First-principles data

Pt [Fm-3m]; SevenNet-0 (machine-learned potential); cell volume (4 atoms) 63.00 Å³
Rb2AgBr7 [I4/mmm]; PBEsol; unit-cell volume (20 atoms) 683.0 Å³; volume per atom 34.15 Å³
Sc4Sb3Se [Pmm2]; r²SCAN; volume of the conventional unit cell 198.0 Å³; number of formula units Z 1
Ta2VCN2 [Pm]; r²SCAN; unit cell volume (Z = 1) 65.24 Å³
Gd2GaAlO6 [C2/m]; PBEsol; cell volume 231.2 Å³; number of formula units Z 2
Ge4SSe7 [Pm]; PBE+D3(BJ); cell volume 262.3 Å³; number of formula units Z 1
SiGe2N4 [P21/m]; SevenNet-0 (machine-learned potential); unit cell volume 167.2 Å³; number of atoms in the cell 14
t-Te; PBE+D3(BJ); volume of the unit cell (3 atoms) 96.16 Å³
Sn4ZnSe5 [I4/mmm]; PBEsol; unit cell volume 503.1 Å³; number of atoms in the cell 20
Sc2CoZn [Fm-3m]; r²SCAN; cell volume 273.9 Å³; number of atoms in the cell 16
MnPt2Se6 [C2/m]; r²SCAN; unit-cell volume 425.2 Å³; number of atoms in the cell 18; volume per atom 23.62 Å³
HfZr2TiN4 [Cmme]; BLYP; volume of the unit cell (32 atoms) 381.7 Å³
Ca5Sb2OTe [P4/mmm]; PBEsol; volume of the conventional unit cell 238.2 Å³; number of formula units Z 1
GeP2 [Pa-3]; rev-vdW-DF2; unit-cell volume (Z = 4) 221.6 Å³
ordered Ge0.875Si0.125 [Cm]; GFN1-xTB (tight binding); unit-cell volume 384.3 Å³; number of atoms in the cell 16
PtCo2PdNi4 [Pmmm]; PET-OMat-S (machine-learned potential); cell volume (Z = 1) 96.68 Å³
Pb3Be3(TeO6)(PO4)2 [P321]; r²SCAN+rVV10; volume of the conventional unit cell 269.3 Å³; number of formula units Z 1
Hg2Be2SeTe3 [P3m1]; LAK; cell volume (8 atoms) 230.1 Å³
V5Te4 [C2/m]; r²SCAN+rVV10; cell volume V (Z = 2) 386.8 Å³
HgPbF6 [R-3]; r²SCAN; volume of the conventional unit cell (hexagonal axes) 383.8 Å³; number of atoms in the cell 24
WPt4Ag3 [I4/mmm]; TM; volume of the conventional unit cell (16 atoms) 251.1 Å³
cubic Cs2AgInCl6; r²SCAN; unit cell volume 1163 Å³; number of atoms in the cell 40; volume per atom 29.08 Å³
Ga2In3As3Sb2 [Imm2]; Hartree-Fock; conventional cell volume (20 atoms) 592.3 Å³
PdTe2 [Pa-3]; PET-OMat-S (machine-learned potential); volume of the conventional unit cell 299.2 Å³; number of formula units Z 4